Calculated properties

- InS (indium monosulfide) (space group P6_3/mmc): PET-OMat-S+D3(BJ) (machine-learned potential) unit-cell volume 210.6 Å³, number of formula units Z 4, volume per atom 26.32 Å³
- intermetallic HfTiZr4Sn4 (space group P4/m): HISS unit-cell volume 218.6 Å³, number of atoms in the cell 10
- MoO(OH) (space group P2_1/m): r²SCAN+U unit-cell volume 84.48 Å³, number of formula units Z 2
- Ga4TeSe2S (space group P3m1): PBE+D3(BJ) unit-cell volume 398.6 Å³, number of formula units Z 2
- tantalum tungsten molybdenum nitride Ta2W2MoN5 (space group P3m1): PBEsol unit-cell volume 102.6 Å³, number of atoms in the cell 10
- intermetallic AgCu4Al3 (space group P3m1): EAM (force field) unit-cell volume (Z = 1) 116.8 Å³, volume per atom 14.60 Å³
- NiGaAtO6 (space group P-31c): r²SCAN+U unit-cell volume 203.0 Å³, number of atoms in the cell 18
- Pt (platinum): GFN1-xTB (tight binding) unit-cell volume 69.25 Å³, number of atoms in the cell 4
- In2Al5As4P3 (space group R3m): HSE06 unit-cell volume (hexagonal axes) 980.1 Å³, number of atoms in the cell 42, volume per atom 23.33 Å³
- rhodium silicide Rh7Si (space group Pmm2): MACE-MPA-0 (machine-learned potential) unit-cell volume 110.7 Å³, number of atoms in the cell 8
- filled skutterudite LaRu4P12: optB88-vdW unit-cell volume 544.7 Å³, number of atoms in the cell 34
- In3Al3P5Bi (space group Cm): PBEsol unit-cell volume 587.1 Å³, number of formula units Z 2
- magnesium cadmium sulfide MgCdS2 (space group P3m1): PET-OMAD-S (machine-learned potential) unit-cell volume 94.56 Å³, number of formula units Z 1, volume per atom 23.64 Å³
- intermetallic WOs2Ga (space group P4/mmm): r2SCAN unit-cell volume (Z = 1) 57.57 Å³
- Cd2SeTe (space group P3m1): PBE unit-cell volume (4 atoms) 133.9 Å³
- Sn4CdSeTe4 (space group R3m): HSE06 unit-cell volume (hexagonal axes, Z = 3) 924.7 Å³
- SnCuO2 (space group P4mm): PBE+D3(BJ) (remark: doubtful) unit-cell volume (4 atoms) 61.12 Å³
- thallium bismuth oxide Tl5Bi3O (space group I4/mcm): r²SCAN+rVV10 unit-cell volume (Z = 4) 1029 Å³
- titanium arsenide Ti2As (space group P6_3/mmc): r²SCAN+rVV10 unit-cell volume 106.3 Å³, number of formula units Z 2, volume per atom 17.71 Å³
- intermetallic NbW (space group Cmmm): RPBE unit-cell volume (Z = 2) 68.73 Å³
- intermetallic Pd3Pt3Ag2 (space group C2/m): PET-MAD-S 1.6 (machine-learned potential) unit-cell volume (Z = 2) 248.7 Å³
- intermetallic AuSn (space group R-3m): PBEsol unit-cell volume (hexagonal axes, 6 atoms) 133.6 Å³
- strontium niobium oxide Sr2Nb5O9 (space group P4/mmm): r²SCANh unit-cell volume (Z = 1) 205.8 Å³
- barium calcium oxide Ba2CaO3 (space group Immm): LDA unit-cell volume 214.3 Å³, number of atoms in the cell 12, volume per atom 17.86 Å³
- chalcopyrite lithium aluminum telluride: LDA unit-cell volume 455.8 Å³, number of atoms in the cell 16
- Bi2SbTe3 (space group P-3m1): r²SCAN+D4 unit-cell volume (Z = 2) 414.1 Å³
- Sn5Si (space group Cmc21): PBEsol unit-cell volume (Z = 4) 832.6 Å³, volume per atom 34.69 Å³
- Sc3Hf6Ti3AsTe23 (space group P31m): revTPSS unit-cell volume 1032 Å³, number of formula units Z 1
- thallium indium tin telluride Tl4In8Sn3Te19 (space group C2): r²SCAN+rVV10 unit-cell volume (68 atoms) 2452 Å³, volume per atom 36.06 Å³
- thallium tin sulfide Tl2SnS3 (space group C2/m): PBEsol unit-cell volume (24 atoms) 640.3 Å³
- rubidium potassium telluride RbKTe (space group F-43m): r²SCAN+rVV10 unit-cell volume 574.2 Å³, number of formula units Z 4, volume per atom 47.85 Å³
- NbNi2 (space group Immm): SOGGA unit-cell volume (Z = 2) 75.10 Å³